Calculated properties

compound  space group  functional  remark  result
ReB2-type RuB2  P63/mmc  PET-OMAD-S (machine-learned potential)  without LO-TO splitting  ω_max(Γ) 720 cm^-1
triclinic CuTlRbBr₄  #2  r2SCAN+rVV10 shifted to the HSE06 gap  -  calculated absorption threshold measured from the band-gap energy 0.13 eV; direct absorption edge (α = 10 μm⁻¹) 1.73 eV; maximum theoretical PV efficiency for a 0.5-micrometer-thick absorber (direct absorption only) 26.5 %
monoclinic Ag₂CsIBr₂  #11  r2SCAN+rVV10  -  formation enthalpy -0.93 eV/atom
triclinic NiCu₃Fr₂F₁₀  #2  r2SCAN+U  -  magnetic moment on the nickel atom -1.72 Bohr magnetons